Computed values

- Fe4Co3Ni (P4/mmm): AM05 unit cell volume 87.77 Å³, number of formula units Z 1
- Cd3Hg2S3Se2 (No. 160): PET-MAD-S 1.6+D3(BJ) (machine-learned potential) unit cell volume (hexagonal axes) 798.2 Å³, number of formula units Z 3
- In2GaP3 (No. 156): MACE-MPA-0 (machine-learned potential) unit cell volume (Z = 1) 149.0 Å³
- PbHfCSn (No. 156): LDA unit cell volume (Z = 3) 260.6 Å³
- NaInTe2 (No. 5): r²SCAN unit cell volume (8 atoms) 265.7 Å³, volume per atom 33.21 Å³
- Ti4S7O (No. 1): MACE-MPA-0 (machine-learned potential) (remark: doubtful) unit cell volume 249.0 Å³, number of atoms in the cell 12
- TaAl (No. 123): LDA unit cell volume (Z = 1) 31.98 Å³, volume per atom 15.99 Å³
- trigonal BaSi2: optB86b-vdW unit cell volume 75.36 Å³, number of atoms in the cell 3
- LiErTa (P63/mmc): PET-OMat-S (machine-learned potential) unit cell volume (Z = 2) 122.3 Å³
- Hf2Zr2NbN5 (No. 166): vdW-DF2 unit cell volume (hexagonal axes) 374.4 Å³, number of atoms in the cell 30
- In2SbTe (No. 123): PET-OMAD-S (machine-learned potential) unit cell volume (Z = 1) 112.4 Å³, volume per atom 28.11 Å³
- CoNiSi (No. 62): MACE-MPA-0 (machine-learned potential) unit cell volume (Z = 4) 128.2 Å³, volume per atom 10.68 Å³